Task: estimate the r2SCAN result for Cd2SiO4 (Pnma).
Answer: volumetric mass density 5.75 g/cc, formation energy with respect to competing phases -10 meV/atom and cohesion energy 4.67 eV per atom

Task: estimate the PBEsol result for PdNiGe (P4/nmm).
Answer: density of states within about 0.2 eV of the Fermi energy 0.159 states/eV per atom, ħω_p (directional average) 3.334 eV, unscreened plasma energy in the basal plane 3.389 eV, intraband plasma energy for polarisation parallel to the c axis 3.222 eV, orientation-averaged ρλ product 27.65 10⁻¹⁶ Ω m² and in-plane ρλ product 25.87 10⁻¹⁶ Ω m²

Task: estimate the r²SCAN+SOC result for a neutral As vacancy (site 3 of 4) in Zr7As4 (P-1) (44-atom cell).
Answer: density of states within about 0.4 eV of the Fermi energy 0.678 states/eV per atom

Task: estimate the r2SCAN result for CaPdZnGa (R3m).
Answer: average Bader charge of Ca 1.42 e, average Bader charge of Pd -1.13 e, average Bader charge of Zn -0.20 e and average Bader charge of Ga -0.08 e

Q: What does r²SCAN+rVV10 give for chalcopyrite AgInS2 (I-42d)?
A: The cohesive energy (Ec) is 3.55 eV per atom.

Task: estimate the PET-OMat-S (machine-learned potential) result for HfNbInAl (P4mm) (remark: without LO-TO splitting).
Answer: highest optical phonon frequency at Γ 323 cm⁻¹

Q: What does r2SCAN give for Bi12GeO20 (I23)?
A: The formation energy is -1.35 eV per atom.

Q: What does r2SCAN give for Co4NiIr4 (I4/mmm)?
A: The Drude plasma energy ħΩ_p is 2.68 eV, the Fermi velocity vF (rms) is 1.88 ×10⁵ m/s, the figure of merit ρ0λ is 14.2 ×10⁻¹⁶ Ω m², the ħω_p,min is 2.63 eV, the largest intraband plasma frequency is 2.78 eV and the resistivity scaling figure of merit ρλ for the best axis is 12.7 ×10⁻¹⁶ Ω m².